Calculations on the (105) surface of EuIr2Si2 (space group I4/mmm) with r²SCAN yield a surface energy of 1.65 J m-2.

With r²SCAN, we obtain for the (10-13) face of tantalum chromium boride Ta2CrB6 (space group No. 191) a surface energy of 2.03 J m-2.

With r2SCAN+rVV10, we obtain for the (201) face of Be4P2S (space group No. 137) a surface energy of 0.97 J m-2.

Calculations on the (100) face of Ta-Ni compound TaNi5 (space group No. 12) (3.8 Å slab) with HSE06 (remark: doubtful: it includes the strain energy of another functional's geometry) yield a surface energy of 2.41 J m-2.

Calculations on the (01-12) surface of NaIrO2 (space group R-3m) with r²SCAN yield a surface energy of 1.67 J m-2.

Calculations on the (101) face of β-Be(OH)2 with r²SCAN yield a surface energy of 0.62 J m-2.

Calculations on the (111) face of iron cobalt boride Fe2CoB2 (space group No. 127) with r²SCAN yield a surface energy of 2.87 J m-2.

With r²SCAN, we obtain for the (100) surface of CaPbSiO5 (space group C2/c) a surface energy of 0.67 J m-2.

With r2SCAN+rVV10, we obtain for the (111) face of PbPo (space group No. 225) a surface energy of 0.44 J m-2.

Calculations on the (100) face of Hf-Ru-Rh compound Hf4RuRh3 (space group No. 139) (4.5 Å slab) with PBEsol yield a surface energy of 1.81 J m-2.

With r2SCAN+D4, we obtain for the (11-1) face of C2Te2F6 (space group No. 14) a surface energy of 0.10 J m-2.

Calculations on the (10-14) surface of Pd3S2 (space group R32) with r²SCAN yield a surface energy of 0.62 J m-2.